First-principles data

Formula & Space group & Method & Result \\
\hline
BaPdAuSn$_{2}$ & P4/nmm, no. 129 & r2SCAN meta-GGA & conventional cell volume (Z = 2) 255.1 Å³ \\
ZnTiBr$_{6}$ & R-3, no. 148 & DFT-LDA & conventional cell volume (hexagonal axes) 580.2 Å³; number of formula units Z 3 \\
CaCu5-type YCu$_{5}$ & P6/mmm, no. 191 & r2SCAN meta-GGA & conventional cell volume 87.24 Å³; number of atoms in the cell 6 \\
Cd$_{7}$HgSe$_{7}$Te & P3m1, no. 156 & r2SCAN meta-GGA & conventional cell volume 476.5 Å³; number of atoms in the cell 16; volume per atom 29.78 Å³ \\
Al$_{3}$P$_{2}$Sb & P-4m2, no. 115 & PET-MAD-S 1.6+D3(BJ) (machine-learned potential) & conventional cell volume (Z = 2) 274.9 Å³ \\
bismuth phosphate (BiPO$_{4}$) & I4$_{1}$/amd, no. 141 & DFT (PBEsol) & conventional cell volume (24 atoms) 313.2 Å³ \\
Mg₃SOSe & Cc, #9 & r2SCAN meta-GGA & conventional cell volume 463.7 Å³; number of formula units Z 4 \\
CoGaSn & Ima2, no. 46 & DFT (PBEsol) & conventional cell volume 189.1 Å³; number of formula units Z 4; volume per atom 15.76 Å³ \\
HfIr$_{3}$B & Pm-3m, no. 221 & DFT (PBE) & conventional cell volume (Z = 1) 72.15 Å³; volume per atom 14.43 Å³ \\
α-tantalum oxyphosphate & - & r2SCAN meta-GGA & conventional cell volume (Z = 2) 166.2 Å³ \\
TlBiCu$_{2}$O$_{4}$ & Imm2, no. 44 & r2SCAN+rVV10 & conventional cell volume (Z = 2) 221.9 Å³; volume per atom 13.87 Å³ \\
Hf2VS6 & R-3 & r2SCAN+D3(BJ) & conventional cell volume (hexagonal axes) 554.5 Å³; number of atoms in the cell 27 \\
La5Sb4P & I4/mmm & r2SCAN+rVV10 & conventional cell volume 744.0 Å³; number of formula units Z 2; volume per atom 37.20 Å³ \\
GaSnBi & I4mm, no. 107 & r2SCAN+rVV10 & conventional cell volume (6 atoms) 152.0 Å³ \\
Fe2InSi & P4/mmm & DFT (PBEsol) & conventional cell volume 50.58 Å³; number of atoms in the cell 4 \\
Pd$_{2}$AuSbSn & P3m1, no. 156 & DFT (PBEsol) & conventional cell volume (Z = 1) 96.92 Å³ \\